We ran r2SCAN meta-GGA on monoclinic K₃LaAs₂O₈ (P2₁, no. 4) (remark: signs depend on the cell's orientation) and found that its electrons' part of the Pockels coefficient (r22) is -0.02 pm/V, its electrons' part of the Pockels coefficient (r12) is -0.03 pm/V, its electrons' part of the Pockels coefficient (r32) is 0.06 pm/V, its electrons' part of the Pockels coefficient (r52) is 0.07 pm/V, its electrons' part of the Pockels coefficient (r41) is 0.06 pm/V and its electrons' part of the Pockels coefficient (r43) is 0.06 pm/V.
When the (100) face of orthorhombic gadolinium indium aluminum oxide Gd₁₁InAl₂₀O₄₈ (F222, no. 22) is calculated with r2SCAN meta-GGA, the surface energy is 1.72 J/m².
When triclinic gold gallium germanide Au₆GaGe (P1̄, no. 2) is calculated with r2SCAN meta-GGA, the field gradient Vzz (Ga) is -8.27 ×10²¹ V/m², the field gradient's asymmetry (Ga) is 0.44, the quadrupole coupling size (Ga) is 34.2 MHz, the highest NQR line (Ga) is 17.6 MHz, the field gradient Vzz (Ge) is -5.91 ×10²¹ V/m² and the field gradient's asymmetry (Ge) is 0.09.
When F_O–N_O in anatase TiO₂ is calculated with r2SCAN meta-GGA, the metastable transition level above valence band (+5/+4) is 1.57 eV, the metastable transition level above valence band (+4/+3) is 1.11 eV, the metastable transition level above valence band (+3/+2) is 1.63 eV, the metastable transition level above valence band (+2/+1) is 0.89 eV and the metastable transition level above valence band (+1/0) is 1.00 eV.
We ran r2SCAN meta-GGA on triclinic Zn₂S₂O₇ (P1̄, no. 2) and found that its r2SCAN gap without the coupling is 4.11 eV.
When monoclinic bismuth manganese oxide Bi₁₂MnO₂₀ (C2, no. 5) is calculated with r²SCAN + SOC, the orbital moments (spins along b, Mn) is -0.032 μB.
We ran r²SCAN+rVV10 on orthorhombic calcium aluminum selenide CaAl₂Se₄ (Cccm, no. 66) (T = 300 K) and found that its lattice thermal conductivity is 2.3 W/(m K), its isotopically pure lattice thermal conductivity is 2.4 W/(m K), its lattice thermal conductivity in 100 nm grains is 1.8 W/(m K), its lattice thermal diffusivity is 1.5 mm²/s, its isochoric heat capacity is 1.52 MJ/(m³ K) and its heat capacity weighted anharmonic linewidth percent of frequency is 1.9.
We ran r²SCAN+rVV10 with HSE06 band edges on F on S's site in 2H-MoSeS (P63mc) and found that its unpaired electrons (charge +1) is 0.00 and its unpaired electrons (charge 0) is 1.